Crystal; Symmetry; System; Functional; Heat-carrier mean free path (median) [nm]; Median group velocity vg of the heat carriers [km s⁻¹]; Median lifetime of the phonons responsible for heat conduction [ps]
Al1 Cr5 Se8; F-43m, cubic; at a temperature of 300 K; r2SCAN; 150; 2.4; 40
Ge8Te7Se; R3m; at 300 K; r²SCAN+rVV10; 16; 1.6; 9.0
Al4 Mn1 Se8 Zn1; C2, monoclinic; at a temperature of 600 K; r2SCAN; 51; 2.3; 20
Ge1 N4 Sn1 Zn2; I-4, tetragonal; at a temperature of 600 K; r2SCAN; 110; 3.7; 27
B6 Mg4 O12 Se1; I-43m, cubic; at a temperature of 600 K; r2SCAN; 42; 4.0; 8.7
Lu2S3; R-3c; at 600 K; r2SCAN; 53; 2.2; 20
As1 Ga1 O4; I41md, tetragonal; at a temperature of 300 K; r2SCAN; 34; 4.2; 6.7
Ac2NI2Cl; Ibam; at 600 K; r²SCAN+rVV10; 3.6; 1.7; 3.1
As2 Sr3; Pnma, orthorhombic; at a temperature of 300 K; r²SCAN+rVV10; 13; 2.0; 6.1
Ga1 O6 Sm3; Cmc21, orthorhombic; at a temperature of 600 K; r2SCAN; 29; 2.7; 8.4
green phase BaDy2CuO5; -; at a temperature of 300 K; r2SCAN; 57; 2.6; 17
AgCrTeF2; P4/mmm; at 300 K; r2SCAN; 11; 3.5; 2.4
Bi2 Pt4 Sb2 Ti3; I-42m, tetragonal; at a temperature of 600 K; r2SCAN; 69; 1.9; 31
Mn1 P1 S3; P-31m, trigonal; at a temperature of 300 K; r²SCAN+rVV10; 49; 3.3; 14
ZnMnCr2O6; R3; at 300 K; r²SCAN+U; 95; 4.1; 18
calcite-type ScBO3; R-3c, rhombohedral; at a temperature of 600 K; r2SCAN; 13; 4.3; 2.9
H1 Na1 O7 P2 Zn1; P-1, triclinic; at a temperature of 300 K; r2SCAN; 11; 2.9; 3.5
BaY2S4; Pnma; at 300 K; r²SCAN+rVV10; 44; 2.5; 15
Li3BP2O8; P-1; at 600 K; r2SCAN; 5.7; 3.5; 1.6
Ba1 O3 Rh1 Sr1; C2/m, monoclinic; at a temperature of 300 K; r2SCAN; 32; 2.6; 11
B1 K3 S3; P21/c, monoclinic; at a temperature of 300 K; r²SCAN+rVV10; 5.0; 2.1; 2.3
S2 Se2 Si1 Sr2; P21/m, monoclinic; at a temperature of 300 K; r²SCAN+rVV10; 11; 2.1; 4.9
Mg1 Mo1 O4; Cmcm, orthorhombic; at a temperature of 300 K; r2SCAN; 23; 3.0; 7.9
Ge1 Mn1 Te4 Tl2; I-42m, tetragonal; at a temperature of 300 K; r²SCAN+rVV10; 3.3; 1.2; 3.1